First-principles data

HfRuIrAl (F-43m); GGA-PBEsol; shear modulus (VRH average) 122.3 GPa; Hill-averaged Young's modulus 311.7 GPa; elastic stiffness constant C11 397.3 GPa; elastic stiffness constant C12 146.7 GPa; elastic stiffness constant C44 120.3 GPa; Hill-averaged Poisson ratio 0.274
In3AlSb3As (Pmm2); GGA-PBEsol; shear modulus (VRH average) 22.64 GPa; Hill-averaged Young's modulus 58.61 GPa; Hill-averaged Poisson ratio 0.295; empirically predicted hardness HV 3.418 GPa; longitudinal sound velocity vl (polycrystalline) 3.809 km s⁻¹; shear sound speed (polycrystalline) 2.055 km s⁻¹
MnFe5CoNi5 (P4mm); SevenNet-0 (machine-learned potential); shear modulus (VRH average) 58.98 GPa; Hill-averaged Young's modulus 157.6 GPa; elastic stiffness constant C11 249.8 GPa; elastic stiffness constant C12 78.56 GPa; elastic stiffness constant C13 140.2 GPa; elastic stiffness constant C33 236.6 GPa
CuInAl3GaSe8 (R3m); GGA-PBEsol; shear modulus (VRH average) 28.17 GPa; Hill-averaged Young's modulus 74.79 GPa; elastic stiffness constant C11 123.8 GPa; elastic stiffness constant C12 51.60 GPa; elastic stiffness constant C13 41.47 GPa; elastic stiffness constant C33 134.3 GPa
chalcopyrite ZnGeSb2; PET-OMAD-S+D3(BJ) (machine-learned potential); shear modulus (VRH average) 24.84 GPa; Hill-averaged Young's modulus 64.77 GPa; elastic stiffness constant C11 75.83 GPa; elastic stiffness constant C12 44.86 GPa; elastic stiffness constant C13 44.52 GPa; elastic stiffness constant C33 76.03 GPa
Sr3HfGeO7 (I4mm); MACE-MPA-0+D3(BJ) (machine-learned potential); shear modulus (VRH average) 83.94 GPa; Hill-averaged Young's modulus 210.0 GPa; elastic stiffness constant C11 269.6 GPa; elastic stiffness constant C12 60.66 GPa; elastic stiffness constant C13 83.80 GPa; elastic stiffness constant C33 271.4 GPa
Zr3SiO (Cmcm); MACE-MPA-0 (machine-learned potential); shear modulus (VRH average) 82.81 GPa; Hill-averaged Young's modulus 210.4 GPa; Hill-averaged Poisson ratio 0.270; longitudinal sound velocity vl (polycrystalline) 6.447 km s⁻¹; shear sound speed (polycrystalline) 3.618 km s⁻¹; Debye temperature ΘD from the average sound velocity 469.1 K
AlVO4 (F-43m); CHGNet 0.3.0 (machine-learned potential); shear modulus (VRH average) 14.70 GPa; Hill-averaged Young's modulus 41.56 GPa; elastic stiffness constant C11 92.31 GPa; elastic stiffness constant C12 74.33 GPa; elastic stiffness constant C44 20.43 GPa; Hill-averaged Poisson ratio 0.414